Simulation summary

When O32RuS7Te8 in P1, No. 1 is calculated with r²SCAN, the unit cell volume (Z = 1) is 747.8 Å³.